{"formula": "KCo2Al9", "sg": "P6/mmm, #191", "xc": "DFT-PBEsol", "conventional cell volume [Å³]": 208.7, "number of formula units Z": 1, "volume per atom [Å³]": 17.39}
{"formula": "Sc3RuAg2", "sg": "P4/mmm, #123", "xc": "DFT-PBEsol", "conventional cell volume (6 atoms) [Å³]": 108.8, "volume per atom [Å³]": 18.13}
{"formula": "CaBi2O4", "sg": "Pnma", "xc": "DFT-r2SCAN", "conventional cell volume (28 atoms) [Å³]": 422.5, "volume per atom [Å³]": 15.09}
{"formula": "Pt5Cu", "sg": "P4/mmm, #123", "xc": "EAM (force field)", "conventional cell volume [Å³]": 85.89, "number of formula units Z": 1}